1. Y₃RhO (#62): phonons alone in PBEsol, at 300 K electronic mean free path ℓ at T = 300 K 2.0 nm
2. Ca₇Sb₃O₂ (#139): r²SCAN shear modulus of elasticity 32.2 GPa, modulus of elasticity in tension 80.6 GPa, Poisson's ratio 0.25, crystallographic density Dx 3.88 g/cm3, inverse volume compressibility 52.8 GPa, universal anisotropy factor AU 0.63
3. MoNi₂Zn (#123): r²SCAN lowest q = 0 optical phonon frequency ν_opt (minus sign if imaginary) 142.2 1/cm
4. a-O₀.₆₂₅Al₀.₂₅Si₀.₁₂₅, vacant O site (Va_O): HSE (remark: this method failed its lab check; a learned potential made the glass; HSE06 spreads holes too much in silica) standard deviation over sites of the +2/+1 transition level above the valence band edge 0.60 eV, standard deviation over sites of the +1/0 transition level above the valence band edge 0.77 eV, standard deviation over sites of the 0/-1 transition level above the valence band edge 0.63 eV, standard deviation over sites of the -1/-2 transition level above the valence band edge 0.36 eV, standard deviation over sites of the +2/0 transition level above the valence band edge 0.39 eV, standard deviation over sites of the 0/-2 transition level above the valence band edge 0.25 eV
5. film of zinc-blende ZnTe (100) on tetragonal BiOCl (001): r²SCAN+rVV10 work of interfacial separation 0.200 J/m2, minimum atom–atom distance between film and substrate 3.23 Å, interface dipole 0.177 eV
6. rhombohedral Al₄C₃, vacant Al site (Va_Al), 6c position, (x, y, z) = (0, 0, 0.29): HSE transition level ε(2−/3−) measured from the VBM 1.51 eV, transition level ε(2−/3−) measured down from the CBM 0.64 eV
7. RaAs3 (C2/m): r²SCAN+rVV10 lightness (L*) 68, a* value -2, CIE 1976 b* coordinate 2, chroma in the CIE L*a*b* colour space 3
8. Ca₃WO₆ (#12), +3% uniaxial strain parallel to [100]: r²SCAN orientationally averaged electronic relative permittivity εr,∞ 4.013, static refractive index n(0) averaged over directions 2.003